Calculated properties

Compound, Space group, Case, Functional, Frequency below which heat is carried in 100 nm grains (50%) [cm-1], Frequency below which heat is carried in 100 nm grains (90%) [cm-1]
Bi₈Se₉, R3̄m, at 300 K, r2SCAN+rVV10, 37, 102